According to r²SCAN+rVV10, amorphous Si79Mg21 oxynitride with 16% N (remark: a learned potential made the glass) has a Cahill–Pohl κ_min at 300 K of 1.2 W/m-K, a Cahill-Pohl minimum thermal conductivity at high temperature of 1.5 W/m-K, a v_L of 6.67 km s⁻¹ and a v_T of 3.92 km s⁻¹.

According to r²SCAN+rVV10, amorphous Si0.31C0.53O0.1H0.06 (2.655 g/cm3) (remark: a learned potential made the glass) has a Cahill–Pohl κ_min at 300 K of 1.6 W/m-K, a Cahill-Pohl minimum thermal conductivity at high temperature of 2.5 W/m-K, a v_L of 9.85 km s⁻¹ and a v_T of 5.74 km s⁻¹.

According to r²SCAN+rVV10, amorphous SiYAlOxNy (Si:Y:Al = 58:37:5, O:N = 56:44) (remark: a learned potential made the glass) has a Cahill–Pohl κ_min at 300 K of 1.2 W/m-K, a Cahill-Pohl minimum thermal conductivity at high temperature of 1.4 W/m-K, a v_L of 6.62 km s⁻¹ and a v_T of 3.62 km s⁻¹.

According to r²SCAN+rVV10, amorphous Si0.51P0.26Y0.23O2.015 (remark: a learned potential made the glass) has a Cahill–Pohl κ_min at 300 K of 0.98 W/m-K, a Cahill-Pohl minimum thermal conductivity at high temperature of 1.1 W/m-K, a v_L of 5.48 km s⁻¹ and a v_T of 3.05 km s⁻¹.

According to r²SCAN+rVV10, amorphous Si50La25Zr25 oxide (remark: a learned potential made the glass) has a Cahill–Pohl κ_min at 300 K of 0.95 W/m-K, a Cahill-Pohl minimum thermal conductivity at high temperature of 1.1 W/m-K, a v_L of 5.28 km s⁻¹ and a v_T of 2.84 km s⁻¹.

At the r²SCAN+rVV10 level, amorphous As0.13Se0.87 (remark: a learned potential made the glass; its conductivities tend to be high) shows a Cahill–Pohl κ_min at 300 K of 0.24 W/m-K, a Cahill-Pohl minimum thermal conductivity at high temperature of 0.24 W/m-K, a v_L of 2.04 km s⁻¹ and a v_T of 1.08 km s⁻¹.

At the r²SCAN+rVV10 level, amorphous N-Si-H (42.1 at.% Si and 7.7 at.% H, balance N, 2.9 g/cm3) (remark: a learned potential made the glass) shows a Cahill–Pohl κ_min at 300 K of 1.6 W/m-K, a Cahill-Pohl minimum thermal conductivity at high temperature of 2.4 W/m-K, a v_L of 9.90 km s⁻¹ and a v_T of 5.76 km s⁻¹.

According to r²SCAN+rVV10, amorphous Sn0.68In0.32O1.84 (remark: a learned potential made the glass) has a Cahill–Pohl κ_min at 300 K of 0.93 W/m-K, a Cahill-Pohl minimum thermal conductivity at high temperature of 1.0 W/m-K, a v_L of 5.04 km s⁻¹ and a v_T of 2.57 km s⁻¹.

According to r²SCAN+rVV10, amorphous Si0.4Al0.31Ti0.19B0.1O1.795 (remark: a learned potential made the glass) has a Cahill–Pohl κ_min at 300 K of 1.1 W/m-K, a Cahill-Pohl minimum thermal conductivity at high temperature of 1.3 W/m-K, a v_L of 6.02 km s⁻¹ and a v_T of 3.47 km s⁻¹.

According to r²SCAN+rVV10, amorphous Ta0.74Bi0.14Ti0.12O2.3 (remark: a learned potential made the glass) has a Cahill–Pohl κ_min at 300 K of 0.76 W/m-K, a Cahill-Pohl minimum thermal conductivity at high temperature of 0.82 W/m-K, a v_L of 4.02 km s⁻¹ and a v_T of 2.22 km s⁻¹.

At the r²SCAN+rVV10 level, amorphous B0.46Si0.31Zr0.23O1.77 (remark: a learned potential made the glass) shows a Cahill–Pohl κ_min at 300 K of 1.0 W/m-K, a Cahill-Pohl minimum thermal conductivity at high temperature of 1.1 W/m-K, a v_L of 5.21 km s⁻¹ and a v_T of 3.01 km s⁻¹.

At the r²SCAN+rVV10 level, amorphous Sb0.05Te0.08Se0.87 (remark: a learned potential made the glass; its conductivities tend to be high) shows a Cahill–Pohl κ_min at 300 K of 0.23 W/m-K, a Cahill-Pohl minimum thermal conductivity at high temperature of 0.23 W/m-K, a v_L of 2.01 km s⁻¹ and a v_T of 1.08 km s⁻¹.

According to r²SCAN+rVV10, amorphous As–Se (30 at.% As and 70 at.% Se) (remark: a learned potential made the glass; its conductivities tend to be high) has a Cahill–Pohl κ_min at 300 K of 0.25 W/m-K, a Cahill-Pohl minimum thermal conductivity at high temperature of 0.25 W/m-K, a v_L of 2.11 km s⁻¹ and a v_T of 1.12 km s⁻¹.

According to r²SCAN+rVV10, amorphous Ti71Zr29 oxide (remark: a learned potential made the glass) has a Cahill–Pohl κ_min at 300 K of 1.2 W/m-K, a Cahill-Pohl minimum thermal conductivity at high temperature of 1.4 W/m-K, a v_L of 6.46 km s⁻¹ and a v_T of 3.34 km s⁻¹.

According to r²SCAN+rVV10, amorphous Zr0.47Ti0.31Hf0.11Mg0.11O1.89 (remark: a learned potential made the glass) has a Cahill–Pohl κ_min at 300 K of 1.1 W/m-K, a Cahill-Pohl minimum thermal conductivity at high temperature of 1.3 W/m-K, a v_L of 6.10 km s⁻¹ and a v_T of 3.12 km s⁻¹.

At the r²SCAN+rVV10 level, amorphous Ge26Te40Se34 (remark: a learned potential made the glass; its conductivities tend to be high) shows a Cahill–Pohl κ_min at 300 K of 0.24 W/m-K, a Cahill-Pohl minimum thermal conductivity at high temperature of 0.24 W/m-K, a v_L of 2.15 km s⁻¹ and a v_T of 1.17 km s⁻¹.